Simulation summary

Sc16MnAl47 [I4/mmm] by PBEsol -> E_form -0.46 eV atom⁻¹
CdIn2SnAs2P2 [Fmm2] by PBEsol+D3(BJ) -> E_form -0.09 eV atom⁻¹
Sr3ZnAl4O10 [Pca2_1] by r2SCAN -> E_form -3.11 eV atom⁻¹
B19 TiPd [Pmma] by HSEsol -> E_form -0.60 eV atom⁻¹